Computed values

Formula, Space group, Method, Remark, Result
TiNi4, "R-3m, rhombohedral", PBEsol+DMFT, -, calculated energy gap 0.00 eV
"amorphous ZrO2/largely disordered PbSr interface, with 7 interfacial O atoms per nm²", -, r²SCAN, a learned potential made the glass; this method failed its lab check, effective metal work function 4.179 eV
Cs2YbF5, "C2/m, monoclinic", r²SCAN, -, magnetisation μ0M 0.070 T
FrAuPo, "Pmma, orthorhombic", r²SCAN+rVV10 shifted to the HSE06 gap, -, refractive index n (λ → ∞) 2.67; electronic part of the relative permittivity (εel) 7.12; index of refraction n for 589 nm light 3.30; long-wavelength Δn 0.696; optical anisotropy Δn (589 nm) 1.454; energy at which direct absorption first reaches 1 per micrometre 1.96 eV
C18H16O4, P21, r²SCAN+rVV10, -, calculated smallest direct gap 2.55 eV
Cd4B6O13, "I-43m, cubic", the Bethe-Salpeter equation (on r²SCAN's bands), -, BSE binding energy of the lowest singlet exciton 0.606 eV; singlet–triplet energy gap ΔEST 63.1 meV; oscillator strength of the first bright exciton along its strongest polarization direction 3.58 per nm³; total oscillator strength density of the lowest-lying bright exciton 3.58 per nm³; splitting between the lowest singlet and the first non-dark singlet 0.000 meV; energy of the first bright exciton relative to the lowest singlet exciton 235 meV
LiAgNpBr6, "P-31c, trigonal", r²SCAN+rVV10, -, site-projected magnetic moment of Np 2.98 μB
Ba4Sb2O, "P2_1/m, monoclinic", r²SCAN+rVV10, -, shortest Ba–O distance 2.41 Å; shortest Ba–Sb distance 3.40 Å